Computed values

Calculations on GaAlP2 (P3m1) with PET-MAD-S 1.6 (machine-learned potential) yield a unit cell volume of 81.72 Å³ and a number of formula units Z of 1.
With MACE-MPA-0 (machine-learned potential), we obtain for CoV₂ (Fm3̄m, cubic) a unit cell volume of 169.9 Å³ and a number of formula units Z of 4.
Calculations on chromium(III) nitride (CrN) (P6̄m2, hexagonal) with DFT (PBEsol) yield a unit cell volume (2 atoms) of 15.61 Å³ and a volume per atom of 7.803 Å³.
With DFT (r2SCAN), we obtain for Hg5Se2Te3 (Cm) a unit cell volume (20 atoms) of 662.2 Å³.
With r2SCAN+rVV10, we obtain for Ac₆Si₂O₃N₆ (P1̄, triclinic) a unit cell volume (Z = 1) of 287.3 Å³.
Calculations on hcp copper (P6₃/mmc, hexagonal) with DFT (PBEsol) yield a unit cell volume of 22.71 Å³, a number of atoms in the cell of 2 and a volume per atom of 11.36 Å³.
Calculations on CsAlSeTe (Fmmm) with DFT (PBE) yield a unit cell volume of 1143 Å³ and a number of formula units Z of 8.
With r2SCAN+D3(BJ), we obtain for Ta2SnTe3S3 (Cm) a unit cell volume of 449.9 Å³, a number of formula units Z of 2 and a volume per atom of 24.99 Å³.
With DFT (r2SCAN), we obtain for PaZrOs (I4mm, tetragonal) a unit cell volume (Z = 2) of 124.0 Å³.
With DFT (r2SCAN), we obtain for Ba2PdPtIn4 (Amm2) a unit cell volume (16 atoms) of 435.2 Å³ and a volume per atom of 27.20 Å³.
With DFT (PBE), we obtain for Ir2B3C (Pmn21) a unit cell volume (Z = 2) of 122.8 Å³ and a volume per atom of 10.23 Å³.
With r2SCAN+D3(BJ), we obtain for ordered Sc₂S₀.₅Se₀.₅Te₂ (Pm, monoclinic) a unit cell volume (10 atoms) of 274.9 Å³.
Calculations on PtTeI2 (P21/m) with r2SCAN+rVV10 yield a unit cell volume of 243.8 Å³ and a number of atoms in the cell of 8.
Calculations on W₂RuNi (Pmm2, orthorhombic) with SevenNet-l3i5 (machine-learned potential) yield a unit cell volume (Z = 1) of 57.52 Å³.
With PBE+U, we obtain for monoclinic perovskite bismuth manganese trioxide (C2/c, monoclinic) a unit cell volume of 522.4 Å³, a number of formula units Z of 8 and a volume per atom of 13.06 Å³.
Calculations on SmRhIn2 (Cmcm) with DFT (r2SCAN) yield a unit cell volume of 353.9 Å³, a number of formula units Z of 4 and a volume per atom of 22.12 Å³.
Calculations on ordered KTa₀.₅Nb₀.₅O₃ (P4mm, tetragonal) with DFT (PBEsol) yield a unit cell volume (10 atoms) of 127.4 Å³.
With r2SCAN+rVV10, we obtain for Pd3Sb2 (Ibam) a unit cell volume (Z = 4) of 377.1 Å³.
Calculations on zirconium monotelluride (ZrTe) (Fm3̄m, cubic) with DFT (r2SCAN) yield a unit cell volume of 202.3 Å³ and a number of formula units Z of 4.
With rev-vdW-DF2, we obtain for Sn₆C₅Ge (P3m1, trigonal) a unit cell volume of 216.3 Å³ and a number of atoms in the cell of 12.
With DFT (r2SCAN), we obtain for VCr₃B₈ (R3̄m, rhombohedral) a unit cell volume (hexagonal axes) of 568.8 Å³, a number of formula units Z of 6 and a volume per atom of 7.900 Å³.
With DFT (r2SCAN), we obtain for Zn₂GeSiN₄ (I4̄, tetragonal) a unit cell volume of 172.1 Å³ and a number of formula units Z of 2.
With hybrid DFT (HSE06), we obtain for Hf3TaCN3 (Pm-3m) a unit cell volume of 91.84 Å³ and a number of formula units Z of 1.
With DFT (PBEsol), we obtain for Nb₃MoC₂N₂ (Pmm2, orthorhombic) a unit cell volume (Z = 1) of 85.27 Å³.
With HISS, we obtain for In₅As₃Sb₂ (R3m, rhombohedral) a unit cell volume (hexagonal axes) of 911.4 Å³ and a number of formula units Z of 3.
Calculations on NiAs-type titanium monoarsenide with DFT (r2SCAN) yield a unit cell volume of 70.52 Å³, a number of formula units Z of 2 and a volume per atom of 17.63 Å³.
Calculations on CsRbAuSb (P2₁/m, monoclinic) with r2SCAN+rVV10 yield a unit cell volume of 309.4 Å³, a number of formula units Z of 2 and a volume per atom of 38.68 Å³.
With r2SCAN+rVV10, we obtain for NaAuS (Cmme, orthorhombic) a unit cell volume (12 atoms) of 277.0 Å³.
With DFT (PBEsol), we obtain for alpha-PbO2-type germanium(IV) oxide (Pbcn, orthorhombic) a unit cell volume of 110.8 Å³ and a number of formula units Z of 4.
With DFT-LDA, we obtain for Ti4NiAu (P4/mmm) a unit cell volume (6 atoms) of 89.12 Å³.
With DFT (r2SCAN), we obtain for Rb₂GeBr₄ (I4/mmm, tetragonal) a unit cell volume (Z = 2) of 518.6 Å³.
With DFT (r2SCAN), we obtain for Sn₃Si₂Ge (Imm2, orthorhombic) a unit cell volume of 330.5 Å³ and a number of atoms in the cell of 12.